Computed values

Q: What does DFT (r2SCAN) give for La$_{2}$Cu$_{3}$Al$_{5}$ (space group No. 99)?
A: The phonon-limited resistivity at 300 K along the best direction is 16.38 μΩ cm, the ratio of the highest to the lowest resistivity by direction is 2.01, the phonon-limited resistivity at 77 K by Ziman's formula in r2SCAN is 3.06 μΩ cm, the rise of the phonon-limited resistivity with temperature at 300 K in r2SCAN is 0.367 % per K, the Drude lifetime of the electrons at 300 K in r2SCAN is 12.6 fs and the plasma energy in r2SCAN is 4.44 eV.